DFT results

Nb2MoCo (P4/mmm, No. 123) / PBEsol / volume of the conventional unit cell (Z = 1): 60.23 Å³
Zn4Al3InN4O4 (P1) / PBEsol / cell volume V (16 atoms): 186.8 Å³
YNiSn (P-62m, No. 189) / r2SCAN / conventional cell volume (Z = 3): 178.4 Å³
PtGa2MoO6 (Cmmm, No. 65) / HSE06 / unit cell volume: 209.8 Å³ / number of atoms in the cell: 20 / volume per atom: 10.49 Å³
AgCuGa2Se4 (I-42m, No. 121) / HISS+SOC / volume of the conventional unit cell: 371.0 Å³ / number of atoms in the cell: 16
Ba4Si3GeO12 (P1, No. 1) / MACE-MPA-0 (machine-learned potential) / conventional cell volume: 341.3 Å³ / number of atoms in the cell: 20 / volume per atom: 17.06 Å³
RbTiO2 (R-3m) / LDA / volume of the unit cell (hexagonal axes, Z = 3): 150.4 Å³ / volume per atom: 12.53 Å³
D022 niobium trialuminide / r²SCAN+rVV10 / cell volume: 125.5 Å³ / number of atoms in the cell: 8 / volume per atom: 15.69 Å³